Calculated properties

Compound; Symmetry; System; Functional; Remark; Result
C₁₁H₁₇N₅O; P1̄; -; r²SCAN+rVV10 shifted to the HSE06 gap; -; "E_onset (direct absorption, α = 1/μm) 6.40 eV; calculated absorption edge offset above Eg 0.15 eV; E_onset (direct absorption, α = 10/μm) 6.64 eV; α_direct at λ = 589 nm 0.00 per μm; ideal PCE at 0.5 μm absorber thickness (direct transitions only) 0.0 %"
CrAg8; I4/mmm; -; r2SCAN meta-GGA; -; "average Bader volume of Cr 13.3 Å3; average Bader volume of Ag 17.7 Å3"
La₄SnGeO; Cmcm; -; r2SCAN meta-GGA; -; net magnetic moment μ 0.20 μ_B/atom
La4YMg5; P4/mmm; -; r2SCAN meta-GGA; -; "shear modulus G 20.4 GPa; modulus of elasticity in tension 51.3 GPa; lateral contraction ratio ν 0.25; theoretical density 4.14 g/cm^3; B 34.9 GPa; AU 3.7"
K2Fe2NpO6; Cm; -; r²SCAN+U; -; "EFG Vzz (K) -4.60 ×10²¹ V/m²; (Vxx − Vyy)/Vzz at the K site 0.32; magnitude of CQ(K) 6.71 MHz; frequency of the uppermost K NQR line 3.42 MHz; EFG Vzz (Fe) 14.0 ×10²¹ V/m²; (Vxx − Vyy)/Vzz at the Fe site 0.43"
β-NaLiSO4; P31c; -; r2SCAN meta-GGA; -; "upper-bound estimate of the polarization reversal barrier Eb 171 meV per atom; upper bound to the double-well depth of the polar distortion 171 meV per atom; intrinsic coercive field Ec (upper bound) 107 MV/cm; energy of the nonpolar reference structure relative to the polar phase 171 meV per atom"
Sr(O₀.₂₅N₀.₇₅)₂; I4/mmm; substitutionally disordered alloy; r2SCAN meta-GGA; -; average magnitude of the local N spin moment (atomic spheres) 0.14 μ_B
InGaAs2; -; C migration by the interstitial mechanism, ordered zinc-blende, charge 0, unpaired electrons: 2; r2SCAN meta-GGA; "The search reached its limit of time before it had tried every likely hop, so a lower path is likelier than usual; In r2SCAN, with 0 unpaired electrons, a form that isn't compact lies up to 0.2 eV below the one that the barrier counts from; In r2SCAN, at the highest saddle, a mostly filled level lies 0.22 eV above the host's conduction edge, so with that method's gap the defect may not hold this charge there; In HSE06 the form with 0 unpaired electrons is 0.08 eV lower, and its own barrier is 0.68 eV"; Em in the (0 0 1) plane 0.67 eV